First-principles data

| formula | space group | functional | ΔEf [eV per atom] |
|---|---|---|---|
| Ba2Sb | #139 | r²SCAN | -1.09 |
| WCs2Se4 | #62 | r2SCAN+rVV10 | -1.04 |